Task: estimate the PBEsol result for Y6ZnGeN8 in P-42m.
Answer: conventional cell volume 258.5 Å³, number of atoms in the cell 16 and volume per atom 16.15 Å³

Task: estimate the HISS result for Ca4MgTe5 (calcium magnesium telluride) in Immm.
Answer: conventional cell volume 625.4 Å³ and number of formula units Z 2

Task: estimate the LDA result for intermetallic RuSn in Pm-3m.
Answer: conventional cell volume 31.80 Å³ and number of atoms in the cell 2

Task: estimate the r²SCAN+U result for NaMn2F6 (sodium manganese fluoride) in Cmmm.
Answer: conventional cell volume 463.7 Å³ and number of formula units Z 4

Task: estimate the LDA result for BeCd3SeTe3 in Pmm2.
Answer: conventional cell volume (Z = 1) 224.6 Å³

Task: estimate the r²SCAN result for UIrCP in P4/nmm.
Answer: conventional cell volume 122.9 Å³ and number of atoms in the cell 8

Task: estimate the PBE result for CdSnP2 in R3m.
Answer: conventional cell volume (hexagonal axes) 318.2 Å³ and number of formula units Z 3

Q: What does r²SCAN give for Ta3WC2As2 in P3m1?
A: The conventional cell volume is 112.2 Å³, the number of formula units Z is 1 and the volume per atom is 14.03 Å³.